Calculated properties

At the r2SCAN+rVV10 level, Rb3GePSe7 (#2) shows a valence-band separation Ev1 − Ev2 of 0.00 eV.
According to r2SCAN, MgScCrS4 (Imma) has a r2SCAN BTE mean free path Λ50 at 50% thermal conductivity accumulation at 300 K of 135.3 nm and a 4-phonon to total scattering rate ratio τ_4ph⁻¹/τ_tot⁻¹ for heat-carrying modes at 300 K (r2SCAN) of 5.6 %.